Calculated properties

Ag₃Fr₃As₂ in R3̄m / r²SCAN+rVV10 / enthalpy of formation -0.39 eV atom⁻¹